With r²SCAN, we obtain for monoclinic Gd3 O3 Sb1 [C2/m] a 50 K vibrational entropy of 24.5 J/(mol K), a 100 K vibrational entropy of 73.5 J/(mol K), a 200 K vibrational entropy of 153.3 J/(mol K), a 298 K vibrational entropy of 212.1 J/(mol K), a 600 K vibrational entropy of 325.5 J/(mol K) and a 1000 K vibrational entropy of 413.0 J/(mol K).
Calculations on orthorhombic Cd1 K2 O2 [Pbcn] with r²SCAN yield a 50 K vibrational entropy of 19.5 J/(mol K), a 100 K vibrational entropy of 56.5 J/(mol K), a 200 K vibrational entropy of 117.0 J/(mol K), a 298 K vibrational entropy of 160.0 J/(mol K), a 600 K vibrational entropy of 242.5 J/(mol K) and a 1000 K vibrational entropy of 305.5 J/(mol K).
With r²SCAN, we obtain for ZnO [F-43m] a 50 K vibrational entropy of 3.6 J/(mol K), a 100 K vibrational entropy of 12.4 J/(mol K), a 200 K vibrational entropy of 29.8 J/(mol K), a 298 K vibrational entropy of 44.2 J/(mol K), a 600 K vibrational entropy of 75.0 J/(mol K) and a 1000 K vibrational entropy of 99.4 J/(mol K). In the lab, ZnO (wurtzite, P63mc) shows a standard entropy of 43.9 J/(mol K).
With r²SCAN+rVV10, we obtain for rhombohedral Br3 Rh1 Te6 [R-3c] a 50 K vibrational entropy of 85 J/(mol K), a 100 K vibrational entropy of 196 J/(mol K), a 200 K vibrational entropy of 347 J/(mol K), a 298 K vibrational entropy of 443 J/(mol K), a 600 K vibrational entropy of 614 J/(mol K) and a 1000 K vibrational entropy of 741 J/(mol K).
With r²SCAN, we obtain for hexagonal O9 Rb2 Si4 [P63/m] a 50 K vibrational entropy of 20 J/(mol K), a 100 K vibrational entropy of 66 J/(mol K), a 200 K vibrational entropy of 164 J/(mol K), a 298 K vibrational entropy of 249 J/(mol K), a 600 K vibrational entropy of 450 J/(mol K) and a 1000 K vibrational entropy of 624 J/(mol K). Measurements on O9 Rb2 Si4 (phase not stated) find a standard entropy of 71 cal/(mol K) (298 K).
Calculations on Ba2AgTeO6 [I4/m] with r²SCAN yield a 50 K vibrational entropy of 27 J/(mol K), a 100 K vibrational entropy of 83 J/(mol K), a 200 K vibrational entropy of 184 J/(mol K), a 298 K vibrational entropy of 261 J/(mol K), a 600 K vibrational entropy of 418 J/(mol K) and a 1000 K vibrational entropy of 541 J/(mol K).
Calculations on apatite-type Ba5V3O12Cl with r²SCAN yield a 50 K vibrational entropy of 65 J/(mol K), a 100 K vibrational entropy of 191 J/(mol K), a 200 K vibrational entropy of 399 J/(mol K), a 298 K vibrational entropy of 554 J/(mol K), a 600 K vibrational entropy of 872 J/(mol K) and a 1000 K vibrational entropy of 1128 J/(mol K).
With r²SCAN, we obtain for orthorhombic B2 Ba1 Ga2 O7 [Cmcm] a 50 K vibrational entropy of 18 J/(mol K), a 100 K vibrational entropy of 61 J/(mol K), a 200 K vibrational entropy of 145 J/(mol K), a 298 K vibrational entropy of 216 J/(mol K), a 600 K vibrational entropy of 376 J/(mol K) and a 1000 K vibrational entropy of 515 J/(mol K).
Calculations on tetragonal ordered Sr0.25Ca0.75Se [P4/mmm] with r²SCAN+rVV10 yield a 50 K vibrational entropy of 7.0 J/(mol K), a 100 K vibrational entropy of 25.0 J/(mol K), a 200 K vibrational entropy of 53.6 J/(mol K), a 298 K vibrational entropy of 72.2 J/(mol K), a 600 K vibrational entropy of 106.2 J/(mol K) and a 1000 K vibrational entropy of 131.6 J/(mol K).
Calculations on monoclinic As1 Au1 O4 [C2/c] with r²SCAN yield a 50 K vibrational entropy of 14.4 J/(mol K), a 100 K vibrational entropy of 39.0 J/(mol K), a 200 K vibrational entropy of 85.2 J/(mol K), a 298 K vibrational entropy of 123.6 J/(mol K), a 600 K vibrational entropy of 209.4 J/(mol K) and a 1000 K vibrational entropy of 280.8 J/(mol K).
Calculations on NbS2Br2 [P-1] with r²SCAN+rVV10 yield a 50 K vibrational entropy of 18.0 J/(mol K), a 100 K vibrational entropy of 53.5 J/(mol K), a 200 K vibrational entropy of 113.0 J/(mol K), a 298 K vibrational entropy of 155.5 J/(mol K), a 600 K vibrational entropy of 237.5 J/(mol K) and a 1000 K vibrational entropy of 300.0 J/(mol K).
With r²SCAN, we obtain for orthorhombic Gd2Si2O7 [Pnma] a 50 K vibrational entropy of 14 J/(mol K), a 100 K vibrational entropy of 53 J/(mol K), a 200 K vibrational entropy of 133 J/(mol K), a 298 K vibrational entropy of 201 J/(mol K), a 600 K vibrational entropy of 354 J/(mol K) and a 1000 K vibrational entropy of 484 J/(mol K).
Calculations on monoclinic Al3 As1 Se3 [Cm] with r²SCAN+rVV10 yield a 50 K vibrational entropy of 25.2 J/(mol K), a 100 K vibrational entropy of 72.1 J/(mol K), a 200 K vibrational entropy of 151.2 J/(mol K), a 298 K vibrational entropy of 210.7 J/(mol K), a 600 K vibrational entropy of 324.8 J/(mol K) and a 1000 K vibrational entropy of 412.3 J/(mol K).
With r²SCAN+U, we obtain for hexagonal Ba1 Fe4 O7 [P63/m] a 50 K vibrational entropy of 17 J/(mol K), a 100 K vibrational entropy of 62 J/(mol K), a 200 K vibrational entropy of 162 J/(mol K), a 298 K vibrational entropy of 246 J/(mol K), a 600 K vibrational entropy of 428 J/(mol K) and a 1000 K vibrational entropy of 575 J/(mol K).
With r²SCAN+rVV10, we obtain for hexagonal Ge1 S1 [P63mc] a 50 K vibrational entropy of 10.8 J/(mol K), a 100 K vibrational entropy of 26.0 J/(mol K), a 200 K vibrational entropy of 51.0 J/(mol K), a 298 K vibrational entropy of 68.6 J/(mol K), a 600 K vibrational entropy of 101.8 J/(mol K) and a 1000 K vibrational entropy of 127.0 J/(mol K). Experimentally, Ge1 S1 (orthorhombic, Pnma) has a standard entropy of 71 J/(mol K).
With r²SCAN, we obtain for orthorhombic Rh2 Ta1 [Pnma] a 50 K vibrational entropy of 10.2 J/(mol K), a 100 K vibrational entropy of 36.9 J/(mol K), a 200 K vibrational entropy of 79.5 J/(mol K), a 298 K vibrational entropy of 107.4 J/(mol K), a 600 K vibrational entropy of 158.4 J/(mol K) and a 1000 K vibrational entropy of 196.5 J/(mol K).
Calculations on Ca3AsCl3 [Pm-3m] with r²SCAN+rVV10 yield a 50 K vibrational entropy of 25.9 J/(mol K), a 100 K vibrational entropy of 84.7 J/(mol K), a 200 K vibrational entropy of 181.3 J/(mol K), a 298 K vibrational entropy of 245.0 J/(mol K), a 600 K vibrational entropy of 364.0 J/(mol K) and a 1000 K vibrational entropy of 452.2 J/(mol K).
With r²SCAN, we obtain for monoclinic O7 P2 Si1 [P21/c] a 50 K vibrational entropy of 2 J/(mol K), a 100 K vibrational entropy of 15 J/(mol K), a 200 K vibrational entropy of 61 J/(mol K), a 298 K vibrational entropy of 109 J/(mol K), a 600 K vibrational entropy of 233 J/(mol K) and a 1000 K vibrational entropy of 346 J/(mol K).
Calculations on Heusler Ni2HfSn with r²SCAN yield a 50 K vibrational entropy of 19.6 J/(mol K), a 100 K vibrational entropy of 59.6 J/(mol K), a 200 K vibrational entropy of 118.8 J/(mol K), a 298 K vibrational entropy of 156.4 J/(mol K), a 600 K vibrational entropy of 224.8 J/(mol K) and a 1000 K vibrational entropy of 275.6 J/(mol K).
Calculations on monoclinic Sb1 Se2 [C2/m] with r²SCAN+rVV10 yield a 50 K vibrational entropy of 22.5 J/(mol K), a 100 K vibrational entropy of 54.6 J/(mol K), a 200 K vibrational entropy of 99.0 J/(mol K), a 298 K vibrational entropy of 127.2 J/(mol K), a 600 K vibrational entropy of 178.5 J/(mol K) and a 1000 K vibrational entropy of 216.6 J/(mol K).
Calculations on trigonal F6 Mg1 Pd1 [P-31c] with r²SCAN yield a 50 K vibrational entropy of 9.6 J/(mol K), a 100 K vibrational entropy of 39.2 J/(mol K), a 200 K vibrational entropy of 107.2 J/(mol K), a 298 K vibrational entropy of 165.6 J/(mol K), a 600 K vibrational entropy of 288.0 J/(mol K) and a 1000 K vibrational entropy of 385.6 J/(mol K).
With r²SCAN+rVV10, we obtain for trigonal Cl6 In1 Na3 [P-31c] a 50 K vibrational entropy of 48 J/(mol K), a 100 K vibrational entropy of 134 J/(mol K), a 200 K vibrational entropy of 271 J/(mol K), a 298 K vibrational entropy of 362 J/(mol K), a 600 K vibrational entropy of 532 J/(mol K) and a 1000 K vibrational entropy of 658 J/(mol K).
Calculations on rhombohedral Ir1 La1 O6 Sr2 [R-3] with r²SCAN yield a 50 K vibrational entropy of 25 J/(mol K), a 100 K vibrational entropy of 80 J/(mol K), a 200 K vibrational entropy of 180 J/(mol K), a 298 K vibrational entropy of 257 J/(mol K), a 600 K vibrational entropy of 415 J/(mol K) and a 1000 K vibrational entropy of 539 J/(mol K).
With r²SCAN+rVV10, we obtain for orthorhombic Mn3 Rb2 Se4 [Ibam] a 50 K vibrational entropy of 61.2 J/(mol K), a 100 K vibrational entropy of 152.1 J/(mol K), a 200 K vibrational entropy of 282.6 J/(mol K), a 298 K vibrational entropy of 366.3 J/(mol K), a 600 K vibrational entropy of 520.2 J/(mol K) and a 1000 K vibrational entropy of 633.6 J/(mol K).